DFT results

Within r2SCAN+SOC, orthorhombic Sc$_4$PAs$_3$ (Cmmm) (+3% uniaxial strain along [010], other dimensions held) is found to have a N(E) within ~0.2 eV of E$_F$ of 0.102 states/eV per atom, a strain energy of 10.38 meV atom⁻¹ and an axial stress under uniaxial loading (tensile positive) of 5.238 GPa.
Ti8Ni (I4/mmm) (at 12 GPa) was studied in r2SCAN meta-GGA, where its N(E) within ~0.2 eV of E$_F$ equals 1.502 states/eV per atom.
fluorite-type CoSi$_2$ (Fm$\bar{3}$m) was studied in r2SCAN meta-GGA, where its N(E) within ~0.2 eV of E$_F$ equals 0.325 states/eV per atom and its average v$_F$ equals 7.823 10⁵ m/s.
Within r2SCAN meta-GGA, a sheet of Ti$_2$PSe$_2$ is found to have a N(E) within ~0.2 eV of E$_F$ of 0.385 states/eV per atom.
tetragonal Y$_3$RuNi$_2$ (P4/mmm) (on the lattice of Y3RuAu2) was studied in optB88-vdW, where its N(E) within ~0.2 eV of E$_F$ equals 0.598 states/eV per atom.
Within r2SCAN meta-GGA, rhombohedral LaCuAs$_2$ (R$\bar{3}$m) is found to have a N(E) within ~0.2 eV of E$_F$ of 0.488 states/eV per atom, a single-crystal elastic constant C11 of 100.2 GPa, a single-crystal elastic constant C12 of 103.4 GPa, a single-crystal elastic constant C13 of 45.40 GPa, a single-crystal elastic constant C33 of 148.9 GPa and a single-crystal elastic constant C44 of -39.82 GPa.
rhombohedral MgCdCu$_2$O$_4$ (R3m) was studied in r2SCAN+rVV10, where its N(E) within ~0.2 eV of E$_F$ equals 0.359 states/eV per atom, its spin polarization near the Fermi level equals -77.99 % and its largest local magnetic moment (spin contribution) equals 0.650 μ_B.
tetragonal TaWGeSi$_3$ (P4mm) (-1.6% biaxial strain in the (100) plane) was studied in HSE06 hybrid DFT, where its N(E) within ~0.2 eV of E$_F$ equals 0.192 states/eV per atom, its strain energy equals 8.824 meV atom⁻¹ and its mean in-plane stress σ$_∥$ (positive = tensile) equals -6.492 GPa.
Within TM, tetragonal CdMgSe$_2$ (P4/mmm) is found to have a N(E) within ~0.2 eV of E$_F$ of 0.097 states/eV per atom.
Within HSE06 hybrid DFT, a (110) film of ZrPd$_2$In (about 9 Å thick, with Sn for the outermost In) is found to have a N(E) within ~0.2 eV of E$_F$ of 0.574 states/eV per atom.
anti-rutile Ti$_2$N was studied in rVV10, where its N(E) within ~0.2 eV of E$_F$ equals 0.498 states/eV per atom.
Sr2Au2GeSi (P4mm) (on the lattice of Sr2Rh2GeSi) was studied in DFT (PBEsol), where its N(E) within ~0.2 eV of E$_F$ equals 0.460 states/eV per atom, its direction-averaged Drude plasma frequency equals 3.239 eV, its unscreened plasma energy in the basal plane equals 3.665 eV, its ħω_p,c equals 2.148 eV, its directionally averaged resistivity–mean free path product equals 21.66 10⁻¹⁶ Ω m² and its basal-plane ρλ equals 16.72 10⁻¹⁶ Ω m².
rhombohedral Hf$_2$Re$_3$Fe (R$\bar{3}$m) was studied in optPBE-vdW, where its N(E) within ~0.2 eV of E$_F$ equals 0.911 states/eV per atom, its spin polarization near the Fermi level equals -15.82 % and its largest local magnetic moment (spin contribution) equals 1.866 μ_B.
Within MS-PBEl, tetragonal TaMoVCrC$_2$ (P4mm) (+2% uniaxial strain along [110], other dimensions held) is found to have a N(E) within ~0.2 eV of E$_F$ of 0.515 states/eV per atom, a strain energy of 8.320 meV atom⁻¹ and an axial stress under uniaxial loading (tensile positive) of 11.34 GPa.
Within r2SCAN meta-GGA, tetragonal Pd$_7$Al (I4/mmm) is found to have a N(E) within ~0.2 eV of E$_F$ of 1.046 states/eV per atom.
Within r2SCAN meta-GGA, Ti2AlC MAX phase (P63/mmc) is found to have a N(E) within ~0.2 eV of E$_F$ of 0.323 states/eV per atom.
Within HSE06 hybrid DFT, orthorhombic Pt$_4$AgTiCu$_4$ (Pmmm) (-4.5% biaxial strain in the (100) plane) is found to have a N(E) within ~0.2 eV of E$_F$ of 0.289 states/eV per atom, a strain energy of 34.95 meV atom⁻¹ and a mean in-plane stress σ$_∥$ (positive = tensile) of -8.750 GPa.
Zr3CuP (Cmcm) was studied in DFT (PBEsol), where its N(E) within ~0.2 eV of E$_F$ equals 0.905 states/eV per atom, its G$_{Hill}$ equals 34.91 GPa, its Young's modulus (Voigt–Reuss–Hill average) equals 95.13 GPa, its ν$_H$ equals 0.362, its polycrystalline longitudinal sound velocity equals 5.010 km/s and its transverse sound velocity v$_t$ of the polycrystalline aggregate equals 2.327 km/s.
The (110) surface plane of tetragonal AgCu$_3$ (P4/mmm) (11.4 Å film) was studied in DFT-LDA (remark: doubtful), where its N(E) within ~0.2 eV of E$_F$ equals 0.357 states/eV per atom.
Within r2SCAN meta-GGA, tetragonal Sc$_2$BC$_2$ (I4/mmm) (+1.5% biaxial strain in the (001) plane) is found to have a N(E) within ~0.2 eV of E$_F$ of 0.364 states/eV per atom, a strain energy of 5.703 meV atom⁻¹ and a mean in-plane stress σ$_∥$ (positive = tensile) of 5.097 GPa.
MoSi2-type Ti$_2$Pd (I4/mmm) (-1.5% biaxial strain in the (110) plane) was studied in vdW-DF3-opt2, where its N(E) within ~0.2 eV of E$_F$ equals 0.614 states/eV per atom, its average v$_F$ equals 4.198 10⁵ m/s, its strain energy equals 5.372 meV atom⁻¹ and its mean in-plane stress σ$_∥$ (positive = tensile) equals -3.806 GPa.
Within DFT (PBEsol), MnP-type IrSi (Pnma) (+4.5% uniaxial strain along [010], other dimensions held) is found to have a N(E) within ~0.2 eV of E$_F$ of 0.515 states/eV per atom, a strain energy of 18.58 meV atom⁻¹ and an axial stress under uniaxial loading (tensile positive) of 8.704 GPa.
monoclinic Zr$_3$Ni$_2$Si$_4$ (C2/m) was studied in HSE06 hybrid DFT, where its N(E) within ~0.2 eV of E$_F$ equals 0.273 states/eV per atom.
tetragonal YMnNiGe$_2$ (I$\bar{4}$m2) was studied in r2SCAN meta-GGA, where its N(E) within ~0.2 eV of E$_F$ equals 0.409 states/eV per atom, its spin polarization near the Fermi level equals -7.83 % and its largest local magnetic moment (spin contribution) equals 3.416 μ_B.
Within MS1, orthorhombic ScSiGe (Cmcm) (on the lattice of ScAlGe) is found to have a N(E) within ~0.2 eV of E$_F$ of 0.363 states/eV per atom.
tetragonal Ta$_3$NbW$_4$ (P4/mmm) was studied in DFT-LDA, where its N(E) within ~0.2 eV of E$_F$ equals 0.654 states/eV per atom.
Within vdW-DF2, the (10$\bar{1}$0) surface plane of trigonal PdNi$_2$ (P$\bar{3}$m1) (6.7 Å film) is found to have a N(E) within ~0.2 eV of E$_F$ of 1.746 states/eV per atom, a spin polarization near the Fermi level of -66.88 % and a largest local magnetic moment (spin contribution) of 0.758 μ_B.
Within r2SCAN meta-GGA, the (10-10) surface of BaRh2In (R-3m) (6.7 Å film) is found to have a N(E) within ~0.2 eV of E$_F$ of 0.777 states/eV per atom.
Within SCAN+rVV10, the (110) surface plane of cubic AuInSn (F$\bar{4}$3m) (9.3 Å film) is found to have a N(E) within ~0.2 eV of E$_F$ of 0.285 states/eV per atom.
Within AM05, VGe2 (Fddd) is found to have a N(E) within ~0.2 eV of E$_F$ of 0.699 states/eV per atom.
Within DFT (PBEsol), hexagonal In$_3$AuAl$_3$Ge$_2$ (P$\bar{6}$2m) (-2.4% biaxial strain in the (10-10) plane) is found to have a N(E) within ~0.2 eV of E$_F$ of 0.347 states/eV per atom and a mean in-plane stress σ$_∥$ (positive = tensile) of -1.580 GPa.
Pb2IrBiO6 (R-3) was studied in r2SCAN meta-GGA, where its N(E) within ~0.2 eV of E$_F$ equals 0.515 states/eV per atom, its G$_{Hill}$ equals 44.96 GPa, its Young's modulus (Voigt–Reuss–Hill average) equals 119.8 GPa, its ν$_H$ equals 0.332, its polycrystalline longitudinal sound velocity equals 4.133 km/s and its transverse sound velocity v$_t$ of the polycrystalline aggregate equals 2.074 km/s.